Simulation summary

Task: estimate the r2SCAN result for K2Pd(NO3)4 [P21/c].
Answer: average net Bader charge per K atom 0.91 e, average net Bader charge per Pd atom 1.03 e, average net Bader charge per N atom 0.90 e and average net Bader charge per O atom -0.54 e

Q: What does r2SCAN give for IrNiP [F4̄3m]?
A: The N(EF) is 0.50 per eV per atom.

Q: What does r²SCAN + SOC give for MgMnNi₂ [P4/mmm]?
A: The orbital moment per Ni atom (M ∥ c) is 0.041 μB and the Ni orbital moment for magnetization along the a axis is 0.039 μB.

Task: estimate the PET-OMat-S (machine-learned potential) result for HfInIr₂ [P4/mmm].
Answer: lowest zone-center optical phonon frequency (negative if imaginary) 90.61 cm⁻¹

Q: What does MACE-MPA-0+D3(BJ) (machine-learned potential) give for GaInO₄Pb [Imma]?
A: The ΘD (elastic) is 273.4 K.

Task: estimate the r2SCAN result for Ag₃PtSr₂ [Cm].
Answer: ρλ product along the least favorable axis 30.3 ×10⁻¹⁶ Ω m²

Q: What does r²SCAN+rVV10 shifted to the HSE06 gap give for C15H19BBr2Fe [P-1]?
A: The refractive index n (λ → ∞) is 1.79, the high-frequency relative permittivity is 3.19, the refractive index at a wavelength of 589 nm is 1.83, the static electronic birefringence is 0.074, the 589 nm birefringence is 0.112 and the νd is 24.

Q: What does r2SCAN give for the (101̄1) facet of C14 Al₂Hf (half a plane of Hf termination above 2 Al and, on the other side, half a plane of Hf termination above HfAl)?
A: The avg. surface energy γs is 1.84 J m-2 and the mean tensile surface stress τ (in-plane average) is 2.2 N/m.

Task: estimate the the study of a defect (r²SCAN, against HSE06's band edges) result for interstitial H in AgAlTe2 [I-42d].
Answer: ΔEf of the defect at midgap under optimal growth conditions for its formation 1.78 eV

Task: estimate the r2SCAN result for Ce3Pr [Pm-3m] (remark: 4f moments left out; the magnetic order is undecided).
Answer: largest atomic magnetic moment 1.00 μB, saturation magnetic polarisation Js 0.10 T, magnitude of the spin polarisation of the Fermi-level density of states 17 % and energy of the lowest non-ferromagnetic order relative to the ferromagnetic state -15 meV per magnetic atom

Task: estimate the r2SCAN result for RhPt6Cu [C2/m].
Answer: formation energy from the elements -0.1 eV atom⁻¹

Q: What does MN15-L give for hexagonal OZr?
A: The DOS within ~0.2 eV of EF is 0.029 states/eV per atom.

Task: estimate the r²SCAN+rVV10 result for a Be(0001)/monoclinic tungsten trioxide-type WO₃(1̄01) stack (remark: this method failed its lab check).
Answer: work of separation 1.09 J m-2, W_adh (upper limit 2 × metal surface energy) 1.09 J m-2 and contact angle θ 117 deg

Q: What does r²SCAN+rVV10 with HSE06 band edges give for monolayer MoS2 on Cd(0001) (remark: this method failed a lab check: a barrier's change between two contacts, against spectra)?
A: The Schottky barrier to the conduction band is 0.227 eV and the Schottky barrier to the valence band is 1.851 eV.

Task: estimate the PBEsol (on a learned potential's structures, which DFT didn't relax again where its forces were small, with any size correction from that potential's own relaxations) result for rhombohedral LaAlO3 [R-3c] (ion: O, by: vacancy, directions: 3).
Answer: 3D O vacancy migration barrier 0.78 eV

Task: estimate the r2SCAN result for Cu₅Pt₂Zn [Pbam].
Answer: ħω_p 5.77 eV, Fermi velocity vF (rms) 8.81 ×10⁵ m/s, ρλ 13.6 ×10⁻¹⁶ Ω m², minimum plasma energy ħω_p 5.60 eV, max. plasma freq. 5.94 eV and figure of merit ρλ along the optimal transport axis 12.8 ×10⁻¹⁶ Ω m²

Q: What does PBE+D3 give for 1T-VSe2 [P-3m1] (remark: without LO-TO splitting)?
A: The highest phonon wavenumber at q = 0 (without LO–TO splitting) is 355 cm⁻¹.

Task: estimate the r2SCAN result for TbZn₃ [Pnma].
Answer: imaginary part of the dielectric constant due to interband transitions at 3 eV 16 and imaginary part of the dielectric constant due to interband transitions at 5 eV 7.2

Q: What does r2SCAN give for AsPSb₂Zr₄ [P3̄m1]?
A: The dNN(Zr–P) is 2.62 angstrom, the dNN(Zr–As) is 2.68 angstrom and the dNN(Zr–Sb) is 2.95 angstrom.

Q: What does vdW-DF-cx give for W2VSe4Te2 [P3m1]?
A: The DOS within ~0.2 eV of EF is 0.253 states/eV per atom, the DOS spin polarization near EF is -17.39 % and the maximum atom-resolved spin moment is 0.821 μB.

Task: estimate the HSE06 result for O₄SrW [Cmc2₁].
Answer: calculated band gap 3.8 eV

Task: estimate the HSE06 result for delafossite AgAlO2 [R-3m].
Answer: HSE06 hole complexity factor 19.8, smallest principal hole effective mass (HSE06) 1.20 m_0, HSE06-calculated hole mass mh along the highest-mass direction 1.34 m_0, minimum vertical separation between the two highest valence bands near the VBM (HSE06) 1.55 eV, assured hole complexity factor calculated with the HSE06 hybrid functional 18.5 and assured DOS mass md* for holes from HSE06 7.52 m_0

Q: What does r2SCAN give for Bi₂MoSc₆ [P6̄2m]?
A: The dNN(Sc–Mo) is 2.74 angstrom and the dNN(Sc–Bi) is 3.04 angstrom.

Q: What does r²SCAN+rVV10 give for C₇H₁₂N₆ [P1̄]?
A: The average net Bader charge per C atom is 0.48 e, the average net Bader charge per H atom is 0.21 e and the average net Bader charge per N atom is -0.98 e.

Task: estimate the r²SCAN+U result for FO₅V₃ [Pm].
Answer: conduction-band effective mass 2.30 m_0

Task: estimate the r²SCAN+rVV10 and r²SCAN result for Ba₂CaSe₃ [P3̄m1].
Answer: Frohlich constant for electrons 1.84, binding energy of the electron polaron 47 meV, electron polaron mass 0.61 m_0, Fröhlich polaron coupling constant for holes 2.11, polaron binding energy Ep (holes) 54 meV and m_pol (holes) 0.87 m_0

Task: estimate the r2SCAN result for Fe₂Ga₄Hf₃ [C2/m].
Answer: maximum spin moment within an atomic sphere 2.51 μB

Q: What does r2SCAN give for GeSiSr₄ [R3̄m]?
A: The Vzz(Ge) is 0.012 ×10²¹ V/m², the η of the EFG at Ge is 0.00, the magnitude of the Ge quadrupole coupling constant is 0.059 MHz, the position of the highest-frequency peak in the germanium NQR spectrum is 0.010 MHz, the Vzz(Si) is -0.005 ×10²¹ V/m² and the η of the EFG at Si is 0.00.

Task: estimate the r2SCAN result for FrNb₃O₁₀Ra₂ [P4/mmm].
Answer: average net Bader charge per Fr atom 0.92 e, average net Bader charge per Ra atom 1.63 e, average net Bader charge per Nb atom 2.80 e and average net Bader charge per O atom -1.26 e

Q: What does r²SCAN with HSE06 band edges give for Li_Cd in AgAlCd₂S₄ [I4̄2m] (remark: further charges may be stable)?
A: The charge-state transition level (0/-1) referenced to the VBM is 0.61 eV and the charge-state transition level (0/-1) under the CBM is 1.86 eV.

Q: What does r²SCAN+U give for Fe₂O₅Sr₃ [Immm]?
A: The Vzz(Fe) is 4.66 ×10²¹ V/m² and the η of the EFG at Fe is 0.08.

Task: estimate the r2SCAN result for Ce₃LaN₆Y₂ [C2/m].
Answer: Vzz(La) 3.24 ×10²¹ V/m², η of the EFG at La 0.38, magnitude of the La quadrupole coupling constant 16.2 MHz, position of the highest-frequency peak in the lanthanum NQR spectrum 3.41 MHz, Vzz(Y) -0.95 ×10²¹ V/m² and η of the EFG at Y 0.33